When spinel GeSi₂N₄ is calculated with DFT-r2SCAN, the volume of the unit cell is 490.7 Å³, the number of formula units Z is 8 and the volume per atom is 8.763 Å³.

When cubic BaFeO₃ is calculated with r²SCAN+U, the volume of the unit cell (5 atoms) is 62.15 Å³.

When ordered Sc₀.₇₅Al₀.₂₅N (P4/mmm) is calculated with DFT-PBE, the volume of the unit cell (8 atoms) is 87.13 Å³.

We ran DFT-PBE on NaCl-type GaAs and found that its volume of the unit cell is 157.3 Å³ and its number of formula units Z is 4.

When N4 Ti1 W3 (Pm-3m) is calculated with DFT-r2SCAN, the volume of the unit cell (Z = 1) is 79.76 Å³.

We ran r²SCAN+U on F7 Ga1 Na2 Ni1 (Imma) and found that its volume of the unit cell (44 atoms) is 538.6 Å³ and its volume per atom is 12.24 Å³.

When ZnCo2Se4 (Fd-3m) is calculated with r²SCAN+rVV10, the volume of the unit cell is 1023 Å³ and the number of formula units Z is 8.

When PdSeF6 (R-3) is calculated with DFT-r2SCAN, the volume of the unit cell (hexagonal axes) is 335.3 Å³ and the number of atoms in the cell is 24.

When Ir5 Ru3 (I-4m2) is calculated with DFT-r2SCAN, the volume of the unit cell is 222.7 Å³, the number of atoms in the cell is 16 and the volume per atom is 13.92 Å³.

When Al1 Ga1 N1 Sb1 (Pmc2₁) is calculated with DFT-r2SCAN, the volume of the unit cell is 147.2 Å³, the number of atoms in the cell is 8 and the volume per atom is 18.40 Å³.

When Pb3 Si2 Sn3 (P3m1) is calculated with DFT-PBEsol, the volume of the unit cell is 261.4 Å³ and the number of atoms in the cell is 8.

When LaRh6Ge4 (P-6m2) is calculated with DFT-r2SCAN, the volume of the unit cell is 173.1 Å³ and the number of atoms in the cell is 11.

When AlB2N2P (I-4m2) is calculated with PET-OMAD-S+D3(BJ) (machine-learned potential), the volume of the unit cell is 110.2 Å³ and the number of formula units Z is 2.

We ran r²SCAN+rVV10 on C₁₆H₈F₄I₂N₂S (C2/c) and found that its volume of the unit cell is 1691 Å³, its number of atoms in the cell is 132 and its volume per atom is 12.81 Å³.

We ran DFT-PBEsol on ordered Hf₀.₅Zr₀.₅O₂ (P2₁/c) and found that its volume of the unit cell (12 atoms) is 150.9 Å³ and its volume per atom is 12.58 Å³.

When Ca1 Y3 (P-6m2) is calculated with DFT-r2SCAN, the volume of the unit cell is 141.6 Å³ and the number of formula units Z is 1.

We ran PET-OMat-S (machine-learned potential) on Li2PdH4 (I4/mmm) and found that its volume of the unit cell (14 atoms) is 130.3 Å³ and its volume per atom is 9.307 Å³.

We ran DFT-PBEsol on rutile-type OsO₂ and found that its volume of the unit cell is 63.11 Å³ and its number of formula units Z is 2.

When Au4 Cs3 I2 Rb3 (C2/m) is calculated with DFT-PBEsol, the volume of the unit cell is 1108 Å³, the number of atoms in the cell is 24 and the volume per atom is 46.16 Å³.

When hcp Ga (P6₃/mmc) is calculated with r²SCAN-L, the volume of the unit cell is 36.51 Å³ and the number of atoms in the cell is 2.

We ran DFT-PBE on Cd4 Fe2 Se3 Te3 (Pm) and found that its volume of the unit cell is 364.3 Å³, its number of formula units Z is 1 and its volume per atom is 30.36 Å³.

When Cl1 Tl1 (Pm-3m) is calculated with r²SCAN-L, the volume of the unit cell (Z = 1) is 56.98 Å³.

When fluorite-type TiH₂ is calculated with DFT-r2SCAN, the volume of the unit cell (Z = 4) is 85.92 Å³ and the volume per atom is 7.160 Å³.

We ran DFT-PBE on Au2PCl (R3m) and found that its volume of the unit cell (hexagonal axes) is 277.2 Å³ and its number of formula units Z is 3.

We ran PET-OMat-S (machine-learned potential) on AuCu4Ag2In2 (C2/m) and found that its volume of the unit cell is 290.0 Å³ and its number of formula units Z is 2.

We ran DFT-r2SCAN on Co1 O9 V3 (C2/c) and found that its volume of the unit cell (Z = 4) is 731.6 Å³.

When Hf1 Li2 Mo1 O6 (R3) is calculated with revPBE, the volume of the unit cell (hexagonal axes, Z = 3) is 362.3 Å³.

When Cd1 O3 Zn2 (P6₃mc) is calculated with PET-OMAD-S (machine-learned potential), the volume of the unit cell (12 atoms) is 157.5 Å³ and the volume per atom is 13.13 Å³.

We ran DFT-r2SCAN on Al1 Mn1 Na2 S4 (I-4) and found that its volume of the unit cell (16 atoms) is 345.0 Å³.

We ran HSE03+SOC on Br2 Hg1 I2 Li2 (P1) and found that its volume of the unit cell (7 atoms) is 238.4 Å³.

When BInN2 (I-42d) is calculated with DFT-r2SCAN, the volume of the unit cell is 154.4 Å³ and the number of formula units Z is 4.

When Se3 Sr2 Te3 (Cm) is calculated with WC, the volume of the unit cell is 439.9 Å³ and the number of formula units Z is 2.